First-principles data

GGA-PBEsol predicts that SrRuRhAs$_2$ (space group #119) has a C$_{33}$ of 88.99 GPa, a C$_{44}$ of 24.84 GPa, an intraband plasma frequency ω$_p$ (isotropic average) of 3.565 eV, a free-carrier plasma energy in the ab plane of 3.682 eV, an intraband plasma energy for polarisation parallel to the c axis of 3.319 eV and a product of resistivity and electron mean free path, averaged over directions of 19.45 10⁻¹⁶ Ω m².

SevenNet-0 (machine-learned potential) predicts that UCr2 (space group Imma) (remark: doubtful: the cell is unstable against strain in DFT) has a G$_{VRH}$ of 25.05 GPa, a Young's modulus (Voigt–Reuss–Hill average) of 71.87 GPa, a VRH Poisson's ratio of 0.435, a longitudinal sound velocity v$_l$ (polycrystalline) of 4.161 km/s, a v$_t$ (polycrystal) of 1.414 km/s and a θ$_D$ from the mean sound velocity of 193.7 K.

r2SCAN+rVV10 predicts that BaSrBi (space group F-43m) has a 5p-projected electron count per Ba site in the occupied bands of 6.0, a centroid of the occupied Ba 5p PDOS (E$_F$ = 0) of -14.78 eV, a 6s-projected electron count per Bi site in the occupied bands of 1.8, a centroid of the occupied Bi 6s PDOS (E$_F$ = 0) of -10.96 eV, a 6p-projected electron count per Bi site in the occupied bands of 4.8 and a centroid of the occupied Bi 6p PDOS (E$_F$ = 0) of -2.52 eV.

r2SCAN+rVV10 with HSE06 band edges gives a selenium atom occupying a tellurium lattice site (Se$_{\mathrm{Te}}$) in alpha-GaGeTe (optimal growth conditions for forming the defect) a formation energy E$_f$ of the defect with charge 0 for a Fermi level at the top of the valence band of 0.04 eV and a formation energy E$_f$ of the defect with charge -2 for a Fermi level at the top of the valence band of 2.81 eV.

r2SCAN+rVV10 gives C$_9$H$_{27}$Ge$_4$ (space group #148) a 4s-projected electron count per Ge site in the occupied bands of 1.1, a VBM-referenced center of mass of the occupied Ge 4s partial DOS of -7.84 eV, a 4p-projected electron count per Ge site in the occupied bands of 2.3, a 2p-projected electron count per C site in the occupied bands of 3.6, a VBM-referenced center of mass of the occupied C 2p partial DOS of -3.95 eV and a 1s-projected electron count per H site in the occupied bands of 0.7.

GGA-PBEsol predicts that Co4Pd5 (space group I4/mmm) has a net magnetization of 1.02 μB per atom.

r²SCAN predicts that Cs2SiH6 (space group Fm-3m) (+2% uniaxial strain along [001]) has a cell volume per atom of 17.3 Å³ per atom.

r²SCAN gives KLiSO4 (space group P31c) an ω$_{LO}$,max of 1202 1/cm.

r2SCAN+U gives La$_2$CoSnO$_6$ (space group #12) a first-neighbor distance r(Sn–O) of 2.05 angstrom, a first-neighbor distance r(Co–O) of 2.07 angstrom and a first-neighbor distance r(La–O) of 2.36 angstrom.

r2SCAN+rVV10 gives CaAl$_2$S$_4$ (space group #164) a cell volume per atom of 22.1 Å³ per atom.

r2SCAN+rVV10 gives Cs2Y2UTe6 (space group C2/m) a maximum local spin magnetic moment μ$_{spin}$ within a sphere of 2.16 μB.

r²SCAN predicts that Na$_2$SrOsO$_6$ (space group #225) (remark: without LO-TO splitting) has an ω$_{max}$(Γ) of 884 1/cm.

HSE predicts that C on O's site next to Sn on Hf's site in monoclinic HfO2 (space group P21/c) has a metastable (2+/+) CTL above the VBM of 3.17 eV, a metastable (2+/+) CTL below the CBM of 2.52 eV, a metastable (+/0) CTL above the VBM of 3.12 eV, a metastable donor ionization energy (+/0) of 2.57 eV, a metastable acceptor ionization energy (0/−) of 2.77 eV and a metastable (0/−) CTL below the CBM of 2.92 eV.

r²SCAN predicts that Hf3Zr4TaN8 (space group R-3m) has a Hf 5d PDOS at E$_F$ (states/eV/Hf atom) of 0.36, a Zr 4d PDOS at E$_F$ (states/eV/Zr atom) of 0.58, a Ta 5d PDOS at E$_F$ (states/eV/Ta atom) of 0.77 and a N 2p PDOS at E$_F$ (states/eV/N atom) of 0.11.

PET-OMAD-S (machine-learned potential) predicts that TiCuPt (space group #194) has a cell volume per atom of 14.4 Å³ per atom.

r²SCAN gives Rh$_5$Ir (space group #12) a calculated band gap of 0.00 eV.

r2SCAN+U predicts that MgCoP$_2$O$_7$ (space group #14) has an average Bader volume of Mg of 5.0 Å³, an average Bader volume of Co of 9.7 Å³, an average Bader volume of P of 2.7 Å³ and an average Bader volume of O of 14.4 Å³.

r²SCAN gives Hf$_3$TiC$_4$ (space group #65) a Hf 5d PDOS at E$_F$ (states/eV/Hf atom) of 0.073, a Ti 3d PDOS at E$_F$ (states/eV/Ti atom) of 0.13 and a C 2p PDOS at E$_F$ (states/eV/C atom) of 0.14.

r²SCAN gives Ag$_2$TiF$_8$ (space group #164) an electron DOS effective mass of 4.1 m₀, an effective density of states in the conduction band at 300 K of 2.1e+20 per cm³, a gap to the next-higher conduction band in the same spin channel of 0.00 eV, an effective hole mass of 0.61 m₀, a density of states effective mass of holes of 6.1 m₀ and a N$_V$ (300 K) of 3.8e+20 per cm³.

r²SCAN predicts that LaYAlSi (space group #38) has a cell volume per atom of 25.6 Å³ per atom.

r²SCAN gives Sr3Pt2Ge4 (space group C2/m) an enthalpy of formation of -0.87 eV per atom.

HSE predicts that KIn$_2$ (space group #74) has a N(E) within ~0.2 eV of E$_F$ of 0.531 states/eV per atom, a G$_{VRH}$ of 11.13 GPa, a Young's modulus (Voigt–Reuss–Hill average) of 28.77 GPa, a VRH Poisson's ratio of 0.293, a longitudinal sound velocity v$_l$ (polycrystalline) of 2.876 km/s and a v$_t$ (polycrystal) of 1.557 km/s.

r²SCAN predicts that Sc$_2$ZrIn (space group #119) has a maximum local spin magnetic moment μ$_{spin}$ within a sphere of 0.64 μB.

HSE predicts that a magnesium atom occupying a silicon lattice site complexed with a carbon self-interstitial (Mg$_{\mathrm{Si}}$–C$_{\mathrm{i}}$) in 4H-SiC (remark: Mg_Si–C_i can rearrange into a lower defect) has a binding energy E$_b$ for Mg$_{\mathrm{Si}}^{-}$ + C$_{\mathrm{i}}^{2+}$ → (Mg$_{\mathrm{Si}}$-C$_{\mathrm{i}}$)$^{+}$ (isolated defects minus complex) of 2.57 eV, a binding energy E$_b$ for Mg$_{\mathrm{Si}}^{-}$ + C$_{\mathrm{i}}^{+}$ → (Mg$_{\mathrm{Si}}$-C$_{\mathrm{i}}$)$^{0}$ (isolated defects minus complex) of 2.63 eV, a binding energy E$_b$ for Mg$_{\mathrm{Si}}^{2-}$ + C$_{\mathrm{i}}^{+}$ → (Mg$_{\mathrm{Si}}$-C$_{\mathrm{i}}$)$^{-}$ (isolated defects minus complex) of 1.91 eV and a binding energy E$_b$ for Mg$_{\mathrm{Si}}^{2-}$ + C$_{\mathrm{i}}^{0}$ → (Mg$_{\mathrm{Si}}$-C$_{\mathrm{i}}$)$^{2-}$ (isolated defects minus complex) of 0.96 eV.

r2SCAN+U predicts that TiTaO$_4$ (space group #109) has a percentage change in lattice constant a for a volume change of 1% of 0.33 and a Δc/c (%) per 1% ΔV/V of 0.34.

revTPSS predicts that Bi2S2Se (space group Immm) (remark: doubtful) has an electron effective mass of 0.18 m₀.

GGA-PBEsol predicts that In2AlSe4 (space group P-421m) has a N(E) within ~0.4 eV of E$_F$ of 0.282 states/eV per atom and a ΔE relative to the I$\bar{4}$2m configuration of 34.21 meV/atom.

HSE06 with spin–orbit coupling gives conduction electrons in Sr$_3$Lu$_4$O$_9$ (space group #155) a 900 K Seebeck coefficient when doped to 1e+18 carriers per cubic centimeter of -536 uV/K, a 900 K Seebeck coefficient when doped to 1e+19 carriers per cubic centimeter of -339 uV/K, a 900 K Seebeck coefficient when doped to 1e+20 carriers per cubic centimeter of -156 uV/K and a 900 K Seebeck coefficient when doped to 1e+21 carriers per cubic centimeter of -18 uV/K.

r²SCAN gives Sr$_3$Pt$_4$In$_4$ (space group #71) (remark: metallic, and in good metals electrons carry most of the heat) a ratio of bulk to shear moduli (K/G) of 3.97, a longitudinal wave speed c$_L$ of 3.31 km/s, a sound velocity v$_T$ (shear mode) of 1.44 km/s, an average speed of sound of 1.63 km/s, a T$_D$ of 169 K and a κ$_{ph}$,min of 0.42 W m-1 K-1.

r2SCAN with HSE06 band edges gives a vacant oxygen site (Va$_{\mathrm{O}}$) in Zr$_2$ON$_2$ (space group #1) (on the 1a site, fractional coordinates 0.52, 0.06, 0.84) (remark: further charges may be stable) an E$_{ZPL}$ (hole capture, initial charge +1) of 1.54 eV, a lattice relaxation energy for hole capture by the +1 charge state of 0.66 eV, a mean phonon energy of the q → q + 1 hole-capture transition with q = +1 of 49 meV, a lower limit of the Huang-Rhys parameter for hole capture at q = +1 of 13.4, a classical activation barrier to radiationless hole capture at a centre of charge +1 of 0.29 eV and an emission peak energy for radiative hole capture in charge state +1 of 0.88 eV.

r²SCAN predicts that a random alloy of Cu2Mg0.75Mn0.25SiSe4 (space group Pmn21) has a cell volume per atom of 21.9 Å³ per atom.

PET-OMAD-S (machine-learned potential) predicts that a neutral Al interstitial in In3AlPAs3 (space group Pm) (32-atom cell, from the pure elements) has an E$_{form}$ of 1.70 eV.